First-principles data

compound  space group  method  remark  result
MgZn₃Se₂Te₂  P3m1, no. 156  vdW-DF-cx  -  unit-cell volume 219.2 Å³; number of formula units Z 1; volume per atom 27.40 Å³
cubic Laves phase LuCo₂  -  r²SCAN  -  unit-cell volume 353.3 Å³; number of atoms in the cell 24; volume per atom 14.72 Å³
Th3P4-type La₃Se₄  -  r²SCAN+rVV10  -  unit-cell volume 743.1 Å³; number of formula units Z 4; volume per atom 26.54 Å³
Cu₃In₂GaSe₆  C2, no. 5  HSE  -  unit-cell volume 1149 Å³; number of atoms in the cell 48
Fe₃Pt₂Pd₃Ag₄  P2/m, no. 10  GGA-PBEsol  not the ground state  unit-cell volume 177.1 Å³; number of atoms in the cell 12
aluminum monoxycarbide  P-4m2, no. 115  r²SCAN  -  unit-cell volume (Z = 1) 44.37 Å³
Zn₂AlNO₂  Cmc2₁, no. 36  HSE  -  unit-cell volume (Z = 4) 273.1 Å³
TiAgSi₂  P4/nmm, no. 129  GGA-PBEsol  -  unit-cell volume 119.3 Å³; number of atoms in the cell 8; volume per atom 14.91 Å³
NiFe₂  Fm-3m, no. 225  vdW-DF-C09  -  unit-cell volume (Z = 4) 157.6 Å³
Eu4Se3F4  Amm2  r²SCAN  -  unit-cell volume 455.8 Å³; number of formula units Z 2; volume per atom 20.72 Å³
LiLaAg₂  P4/mmm, no. 123  GGA-PBEsol  -  unit-cell volume (4 atoms) 89.06 Å³; volume per atom 22.27 Å³
ScAl₃O₆  Cm, no. 8  r²SCAN  -  unit-cell volume (Z = 2) 192.8 Å³; volume per atom 9.640 Å³
Li2PbF6  P-31m  GGA-PBEsol  -  unit-cell volume (9 atoms) 102.5 Å³
PdGeS₂Te  C2/m, no. 12  vdW-DF-cx  -  unit-cell volume (20 atoms) 467.6 Å³
BaSrTiSnO₆  F-43m, no. 216  GGA-PBE  -  unit-cell volume 546.4 Å³; number of atoms in the cell 40; volume per atom 13.66 Å³
In₈TeS₂Se₅  Pm, no. 6  HSE06+D3  -  unit-cell volume 482.2 Å³; number of formula units Z 1; volume per atom 30.13 Å³